Computed values

ScRhB4 (Cmmm) | r2SCAN | reflectance at 450 nm: 50 % | reflectance at 550 nm: 46 % | reflectance at 633 nm: 43 % | reflectance at 650 nm: 42 %
YRhSn3 (I4mm) | r2SCAN | reflectance at 450 nm: 57 % | reflectance at 550 nm: 60 % | reflectance at 633 nm: 58 % | reflectance at 650 nm: 58 %
HfPd2Zn (Pmmn) | r2SCAN | reflectance at 450 nm: 49 % | reflectance at 550 nm: 49 % | reflectance at 633 nm: 50 % | reflectance at 650 nm: 50 %
YRhIr2B2 (Cmmm, No. 65) | r2SCAN | reflectance at 450 nm: 48 % | reflectance at 550 nm: 54 % | reflectance at 633 nm: 58 % | reflectance at 650 nm: 59 %
ScTaGe (P4/nmm, No. 129) | r2SCAN | reflectance at 450 nm: 49 % | reflectance at 550 nm: 50 % | reflectance at 633 nm: 52 % | reflectance at 650 nm: 53 %
Y3Mg3CuZnGa (P-6) | r2SCAN | reflectance at 450 nm: 54 % | reflectance at 550 nm: 65 % | reflectance at 633 nm: 60 % | reflectance at 650 nm: 60 %
SmNi2B2 (C2/c) | r2SCAN | reflectance at 450 nm: 45 % | reflectance at 550 nm: 52 % | reflectance at 633 nm: 50 % | reflectance at 650 nm: 50 %
SrCa2InN (P4/mmm, No. 123) | r²SCAN+rVV10 | reflectance at 450 nm: 26 % | reflectance at 550 nm: 28 % | reflectance at 633 nm: 27 % | reflectance at 650 nm: 27 %